Simulation summary

- La5PtAg4 [P4/mmm, No. 123]: r2SCAN La 5d projected DOS at the Fermi level (states/eV per La atom) 1.10, La 4f projected DOS at the Fermi level (states/eV per La atom) 0.13, Pt 5d projected DOS at the Fermi level (states/eV per Pt atom) 0.24, Ag 4d projected DOS at the Fermi level (states/eV per Ag atom) 0.072
- Pd6GaTe [P4/mmm, No. 123]: r2SCAN Pd 4d projected DOS at the Fermi level (states/eV per Pd atom) 0.41, Ga 4s projected DOS at the Fermi level (states/eV per Ga atom) 0.11, Ga 4p projected DOS at the Fermi level (states/eV per Ga atom) 0.099, Te 5s projected DOS at the Fermi level (states/eV per Te atom) 0.065, Te 5p projected DOS at the Fermi level (states/eV per Te atom) 0.83
- VMnIrGa [I-4m2]: r2SCAN V 3d projected DOS at the Fermi level (states/eV per V atom) 0.90, Mn 3d projected DOS at the Fermi level (states/eV per Mn atom) 0.47, Ir 5d projected DOS at the Fermi level (states/eV per Ir atom) 0.51, Ga 4s projected DOS at the Fermi level (states/eV per Ga atom) 0.013, Ga 4p projected DOS at the Fermi level (states/eV per Ga atom) 0.17
- SrLaPd2Ge4 [Amm2]: r2SCAN Sr 4d projected DOS at the Fermi level (states/eV per Sr atom) 0.28, La 5d projected DOS at the Fermi level (states/eV per La atom) 0.52, La 4f projected DOS at the Fermi level (states/eV per La atom) 0.085, Pd 4d projected DOS at the Fermi level (states/eV per Pd atom) 0.24, Ge 4s projected DOS at the Fermi level (states/eV per Ge atom) 0.054, Ge 4p projected DOS at the Fermi level (states/eV per Ge atom) 0.33
- MgCu2In [Fm-3m]: r2SCAN Cu 3d projected DOS at the Fermi level (states/eV per Cu atom) 0.053, In 5s projected DOS at the Fermi level (states/eV per In atom) 0.047, In 5p projected DOS at the Fermi level (states/eV per In atom) 0.41
- Tb5Ru19P12 [P-62m, No. 189]: r2SCAN Tb 5d projected DOS at the Fermi level (states/eV per Tb atom) 0.36, Ru 4d projected DOS at the Fermi level (states/eV per Ru atom) 0.57, P 3p projected DOS at the Fermi level (states/eV per P atom) 0.12
- MgAu5 [P-62m, No. 189]: r2SCAN Au 5d projected DOS at the Fermi level (states/eV per Au atom) 0.067
- Nb3VMo4 [Pmmm]: r2SCAN Nb 4d projected DOS at the Fermi level (states/eV per Nb atom) 0.37, V 3d projected DOS at the Fermi level (states/eV per V atom) 0.62, Mo 4d projected DOS at the Fermi level (states/eV per Mo atom) 0.51
- AgIn4SbSe8 [R3m, No. 160]: r²SCAN+rVV10 Ag 4d projected DOS at the Fermi level (states/eV per Ag atom) 0.022, In 5s projected DOS at the Fermi level (states/eV per In atom) 0.007, In 5p projected DOS at the Fermi level (states/eV per In atom) 0.006, Sb 5s projected DOS at the Fermi level (states/eV per Sb atom) 0.19, Sb 5p projected DOS at the Fermi level (states/eV per Sb atom) 0.026, Se 4p projected DOS at the Fermi level (states/eV per Se atom) 0.10
- Li7Nb12O24 [P-1, No. 2]: r2SCAN Nb 4d projected DOS at the Fermi level (states/eV per Nb atom) 0.39, O 2p projected DOS at the Fermi level (states/eV per O atom) 0.054
- Tb2Cr2C3 [C2/m, No. 12]: r2SCAN Tb 5d projected DOS at the Fermi level (states/eV per Tb atom) 0.35, Cr 3d projected DOS at the Fermi level (states/eV per Cr atom) 0.98, C 2p projected DOS at the Fermi level (states/eV per C atom) 0.085
- VRh2Ir [Cmcm]: r2SCAN V 3d projected DOS at the Fermi level (states/eV per V atom) 0.39, Rh 4d projected DOS at the Fermi level (states/eV per Rh atom) 0.43, Ir 5d projected DOS at the Fermi level (states/eV per Ir atom) 0.45
- TaCrIr2 [P4/mmm, No. 123]: r2SCAN Ta 5d projected DOS at the Fermi level (states/eV per Ta atom) 0.23, Cr 3d projected DOS at the Fermi level (states/eV per Cr atom) 0.43, Ir 5d projected DOS at the Fermi level (states/eV per Ir atom) 0.23
- Sc4PdAl12 [Im-3m]: r2SCAN Sc 3d projected DOS at the Fermi level (states/eV per Sc atom) 0.48, Pd 4d projected DOS at the Fermi level (states/eV per Pd atom) 0.069, Al 3p projected DOS at the Fermi level (states/eV per Al atom) 0.13
- Pt2Cu2ZnGa2 [C2/m, No. 12]: r2SCAN Pt 5d projected DOS at the Fermi level (states/eV per Pt atom) 0.16, Cu 3d projected DOS at the Fermi level (states/eV per Cu atom) 0.076, Zn 3d projected DOS at the Fermi level (states/eV per Zn atom) 0.010, Ga 4s projected DOS at the Fermi level (states/eV per Ga atom) 0.061, Ga 4p projected DOS at the Fermi level (states/eV per Ga atom) 0.26
- Sc2Zr4In3C3 [C2/c, No. 15]: r2SCAN Sc 3d projected DOS at the Fermi level (states/eV per Sc atom) 0.62, Zr 4d projected DOS at the Fermi level (states/eV per Zr atom) 0.69, In 5s projected DOS at the Fermi level (states/eV per In atom) 0.041, In 5p projected DOS at the Fermi level (states/eV per In atom) 0.30, C 2p projected DOS at the Fermi level (states/eV per C atom) 0.082
- Ca6La2Mn7CrO24 [P-1, No. 2]: r²SCAN+U Ca 3d projected DOS at the Fermi level (states/eV per Ca atom) 0.003, La 5d projected DOS at the Fermi level (states/eV per La atom) 0.004, La 4f projected DOS at the Fermi level (states/eV per La atom) 0.002, Mn 3d projected DOS at the Fermi level (states/eV per Mn atom) 0.23, Cr 3d projected DOS at the Fermi level (states/eV per Cr atom) 0.009, O 2p projected DOS at the Fermi level (states/eV per O atom) 0.039
- Nb12ZnGa3 [Pmmm, No. 47]: r2SCAN Nb 4d projected DOS at the Fermi level (states/eV per Nb atom) 1.47, Zn 3d projected DOS at the Fermi level (states/eV per Zn atom) 0.048, Ga 4s projected DOS at the Fermi level (states/eV per Ga atom) 0.044, Ga 4p projected DOS at the Fermi level (states/eV per Ga atom) 0.41
- CaSb3 [P-1, No. 2]: r²SCAN+rVV10 Ca 3d projected DOS at the Fermi level (states/eV per Ca atom) 0.024, Sb 5s projected DOS at the Fermi level (states/eV per Sb atom) 0.002, Sb 5p projected DOS at the Fermi level (states/eV per Sb atom) 0.048
- Tl12PoS5 [C2/m, No. 12]: r²SCAN+rVV10 Tl 6s projected DOS at the Fermi level (states/eV per Tl atom) 0.011, Tl 6p projected DOS at the Fermi level (states/eV per Tl atom) 0.035, Po 6p projected DOS at the Fermi level (states/eV per Po atom) 0.029, S 3p projected DOS at the Fermi level (states/eV per S atom) 0.029
- Mg3Al8 [C2/m, No. 12]: r2SCAN Al 3p projected DOS at the Fermi level (states/eV per Al atom) 0.32
- AgZn7 [Fm-3m]: r2SCAN Ag 4d projected DOS at the Fermi level (states/eV per Ag atom) 0.067, Zn 3d projected DOS at the Fermi level (states/eV per Zn atom) 0.010
- La2Ir4ZnSn3 [P-4m2]: r2SCAN La 5d projected DOS at the Fermi level (states/eV per La atom) 0.88, La 4f projected DOS at the Fermi level (states/eV per La atom) 0.12, Ir 5d projected DOS at the Fermi level (states/eV per Ir atom) 0.49, Zn 3d projected DOS at the Fermi level (states/eV per Zn atom) 0.015, Sn 5s projected DOS at the Fermi level (states/eV per Sn atom) 0.053, Sn 5p projected DOS at the Fermi level (states/eV per Sn atom) 0.50
- CsAmTe4 [P4/nbm, No. 125]: r²SCAN+rVV10 Am 6d projected DOS at the Fermi level (states/eV per Am atom) 0.16, Am 5f projected DOS at the Fermi level (states/eV per Am atom) 1.71, Te 5s projected DOS at the Fermi level (states/eV per Te atom) 0.004, Te 5p projected DOS at the Fermi level (states/eV per Te atom) 0.24